r2SCAN+rVV10 run on GaZnOx glass (Ga:Zn = 65:35) (remark: a learned potential made the glass; this method failed its lab check; its conductivities tend to be low) finished: thermal conductivity at 300 K from Allen-Feldman theory = 0.832 W/m·K, thermal diffusivity κ/(ρc) at 300 K = 0.321 mm²/s
r2SCAN+rVV10 run on SiC glass (atomic ratio Si:C = 73:27, ρ = 2.223 g/cm³) (remark: a learned potential made the glass; this method failed its lab check; its conductivities tend to be low) finished: thermal conductivity at 300 K from Allen-Feldman theory = 0.697 W/m·K, thermal diffusivity κ/(ρc) at 300 K = 0.415 mm²/s
r2SCAN+rVV10 run on TaO glass (atomic ratio Ta:O = 28.6:71.4) (remark: a learned potential made the glass; this method failed its lab check; its conductivities tend to be low) finished: thermal conductivity at 300 K from Allen-Feldman theory = 0.685 W/m·K, thermal diffusivity κ/(ρc) at 300 K = 0.309 mm²/s
r2SCAN+rVV10 run on amorphous Hf82Ta18 oxide (remark: a learned potential made the glass; this method failed its lab check; its conductivities tend to be low) finished: thermal conductivity at 300 K from Allen-Feldman theory = 0.815 W/m·K, thermal diffusivity κ/(ρc) at 300 K = 0.323 mm²/s
r2SCAN+rVV10 run on amorphous Ge32Se25Te24S19 (remark: a learned potential made the glass; this method failed its lab check; its conductivities tend to be low) finished: thermal conductivity at 300 K from Allen-Feldman theory = 0.137 W/m·K, thermal diffusivity κ/(ρc) at 300 K = 0.109 mm²/s
r2SCAN+rVV10 run on C:H glass (44 at.% H, ρ = 1.587 g/cm³) (remark: a learned potential made the glass; this method failed its lab check; its conductivities tend to be low) finished: thermal conductivity at 300 K from Allen-Feldman theory = 0.759 W/m·K, thermal diffusivity κ/(ρc) at 300 K = 0.444 mm²/s
r2SCAN+rVV10 run on SrAlSiOx glass (Sr:Al:Si = 37:33:30) (remark: a learned potential made the glass; this method failed its lab check; its conductivities tend to be low) finished: thermal conductivity at 300 K from Allen-Feldman theory = 0.676 W/m·K, thermal diffusivity κ/(ρc) at 300 K = 0.347 mm²/s
r2SCAN+rVV10 run on Ge–As–Te glass (41 at.% Ge, 28 at.% As and 31 at.% Te) (remark: a learned potential made the glass; this method failed its lab check; its conductivities tend to be low) finished: thermal conductivity at 300 K from Allen-Feldman theory = 0.180 W/m·K, thermal diffusivity κ/(ρc) at 300 K = 0.127 mm²/s
r2SCAN+rVV10 run on HfSrOx glass (Hf:Sr = 57:43) (remark: a learned potential made the glass; this method failed its lab check; its conductivities tend to be low) finished: thermal conductivity at 300 K from Allen-Feldman theory = 0.669 W/m·K, thermal diffusivity κ/(ρc) at 300 K = 0.302 mm²/s
r2SCAN+rVV10 run on Si0.108C0.892:H glass (26 at.% H, ρ = 2.274 g/cm³) (remark: a learned potential made the glass; this method failed its lab check; its conductivities tend to be low) finished: thermal conductivity at 300 K from Allen-Feldman theory = 1.16 W/m·K, thermal diffusivity κ/(ρc) at 300 K = 0.607 mm²/s